Compound	Space group	System	Theory	Remark	Result	expt.
MoSi2 (110) deposited on Bi2O2Te (101), coincidence cell 2	-	-	r2SCAN+rVV10	this method failed a lab check: work of separation	work of separation (WoS) 1.00 J m-2	-
CaIrSi	No. 62	-	r2SCAN meta-GGA	-	bulk elastic modulus 125 GPa	-
ZnGeAs2 (101)/ZnSiAs2 (101) junction, coincidence cell 2	-	-	r2SCAN+rVV10 with HSE06 band edges	not checked against measurements	valence band offset E_v(film) − E_v(substrate) 0.27 eV; conduction band offset E_c(film) − E_c(substrate) -0.41 eV	-
YBi3O6	No. 148	-	r2SCAN meta-GGA	-	electron effective mass 1.10 m_e	-
a-Sn23.2In6.1W2.7Zn2O65.9	-	-	r2SCAN+rVV10	a learned potential made the glass; this method failed its lab check; its conductivities tend to be low	κ_AF at 600 K 0.878 W/mK	-
Na2Li2ZrSe4	C2/m	-	r2SCAN meta-GGA	-	ΔE(VB1–VB2) 0.00 eV	-
MnRh6Zn5	No. 65	-	r2SCAN meta-GGA	-	formation energy -0.45 eV per atom	-
CoNi8Ir2	No. 12	-	r2SCAN meta-GGA	-	density of states at the Fermi level with spin-orbit coupling 1.04 per eV per atom; cohesive energy per atom with spin-orbit coupling (SOC) 4.89 eV per atom	-
ordered CdSnSb0.5P1.5	No. 5	C at the P position, Wyckoff position 2b at (0, 0.77, 0.5), most favourable chemical potential limit for the defect	r2SCAN+rVV10 with HSE06 band edges	-	defect formation energy at mid-gap 2.70 eV	-
α-rhombohedral boron	-	+2.4% isotropic strain within the (0001) plane	r2SCAN+D4	-	lowest zone-center optical phonon frequency (negative if imaginary) 484.4 cm⁻¹; one-third of the trace of the high-frequency dielectric tensor 8.973; polarization-averaged long-wavelength refractive index 2.996; Δn (n_e − n_o) -0.440	unstrained B (beta-rhombohedral, R-3m): electronic permittivity = 8.4 (polycrystal, short-wavelength side of the 21 um absorption band); unstrained B (β-B, R-3m): refractive index = 3.2 (at 1000 nm)
PtSeTe on PtSTe	-	-	r2SCAN+rVV10	-	interlayer binding energy 14.13 meV/Å^2; d_int 3.852 Å; dipole-induced potential step at the interface 0.017 eV	-
ordered TiGe0.4Si0.6	No. 10	under 4.5 GPa	r2SCAN meta-GGA	-	first-shell Ge bond distance (max.) 2.828 Å; (V − V_0)/V_0 -3.006 %	-